Calculated properties

crystal  space group  system  method  remark  result
Ac3Ni2MnO9  P-3m1  -  r²SCAN+U  -  magnetic moment at the Ni site 1.44 Bohr magnetons; magnetic moment at the Mn site 2.81 Bohr magnetons
Sn₃Bi  P4/mmm  -  r²SCAN+rVV10  -  absorption cross section per unit volume of a small sphere in water from 400 to 700 nm 3.5 μm²/μm³; absorption cross section per unit volume of a small sphere in water from 700 to 1350 nm 0.74 μm²/μm³
Dy₄Ni₁₃C₄  Cmmm  -  r2SCAN  -  L* (CIELAB colour) 77; CIELAB red-green coordinate a* 2; CIE b* 3; CIE 1976 a,b chroma 4
CaGaGe  P6₃/mmc  hole carriers  HSE06 + SOC  -  Seebeck coefficient S at T = 600 K and doping concentration 1e+18 cm⁻³ -32 uV/K; Seebeck coefficient S at T = 600 K and doping concentration 1e+19 cm⁻³ -32 uV/K; Seebeck coefficient S at T = 600 K and doping concentration 1e+20 cm⁻³ -31 uV/K; Seebeck coefficient S at T = 600 K and doping concentration 1e+21 cm⁻³ -15 uV/K
double perovskite Sr₂InTaO₆  -  N incorporated on the O sublattice (N_O), crystallographic site 4e, x/a = 0.26, y/b = 0.71, z/c = 0.04  r²SCAN with HSE06 band edges  -  spectral width of the emission at T = 300 K (e⁻ capture, initial q = 0) 0.68 eV
KNa₂CeI₆  R3  -  r²SCAN+U  -  spin splitting between the valence band edges 0.57 eV; energy of the other spin channel's band edge above the conduction band minimum 0.89 eV
MgPd₄Al₃  P4/mmm  -  r2SCAN  -  Bader partial charge averaged over Mg sites 1.61 e; Bader partial charge averaged over Pd sites -1.69 e; Bader partial charge averaged over Al sites 1.72 e
ZnFe2Te4  I-4  -  r²SCAN+rVV10  -  E_f -0.11 eV atom⁻¹
CrCo₄Ni  P4/mmm  -  r2SCAN  metallic, and in good metals electrons carry most of the heat  Pugh ratio (K/G) 2.17; P-wave velocity VP 6.27 km/s; S-wave velocity VS 3.35 km/s; average sound velocity 3.74 km/s; ΘD 504 K; minimum phonon thermal conductivity 1.5 W/(m·K)
BeHg₃S₄  I-42m  -  PET-OMat-S+D3(BJ) (machine-learned potential)  -  elastic tensor component C44 30.38 GPa; Hill-averaged Poisson ratio 0.345; polycrystalline longitudinal elastic wave velocity vl 3.720 km/s; S-wave velocity of the polycrystalline material 1.808 km/s; Debye temperature from elastic constants 215.2 K
Y5Ru3  C2/m  -  r2SCAN  -  shortest Ru–Ru distance 2.55 Å; minimum yttrium–ruthenium bond distance d_min 2.79 Å
TmAgPb  P-62m  -  r2SCAN  -  ħω_p (intraband, unscreened) 1.52 eV; minimum unscreened plasma energy over polarizations 1.23 eV; lowest plasmon energy 13.08 eV; αs (opaque sample) 48 %; luminous transmittance of a 10 nm thick film 19 %; width of the hyperbolic frequency range 0.00 eV
TlMnInF₆  P-31c  -  r²SCAN+U  -  cell volume per atom 18.1 A^3/atom
P2O5  Fdd2  O vacancy, site 16b at 0.08 0.31 0.02  HSE06  further charges may be stable  charge-state transition level (2+/0) referenced to the VBM 2.28 eV; charge-state transition level (2+/0) under the CBM 5.34 eV
Ag₃Ga₅  Pmm2  -  r2SCAN  -  L* (CIELAB colour) 94; CIELAB red-green coordinate a* 1; CIE b* -1; CIE 1976 a,b chroma 1
In2Al3P5  R3m  -2% biaxial strain in the (0001) plane  GFN1-xTB (tight binding)  -  total energy per atom referenced to zero strain 7.894 meV atom⁻¹; average in-plane normal stress (+ tensile, − compressive) -2.773 GPa